DFT results

With r2SCAN, we obtain for monoclinic Sr2Au2Ga (space group C2/c, No. 15) an unscreened Drude plasma frequency ħω_p of 3.26 eV, a smallest principal Drude plasma energy ħω_p of 2.94 eV, a lowest plasmon frequency of 9.03 eV, a plasmonic FOM (−Re ε/Im ε) at 633 nm of 0.84, a solar absorptance αs (opaque) of 35 % and a luminous transmittance T_lum for a 10 nm thin film of 38 %. With r2SCAN, we obtain for orthorhombic Ba6AgZn5 (space group Cmmm, No. 65) an unscreened Drude plasma frequency ħω_p of 3.76 eV, a smallest principal Drude plasma energy ħω_p of 3.66 eV, a lowest plasmon frequency of 3.53 eV, a transparency bandwidth above the plasmon resonance of 0.00 eV, a plasmonic FOM (−Re ε/Im ε) at 633 nm of 0.12 and a solar absorptance αs (opaque) of 38 %.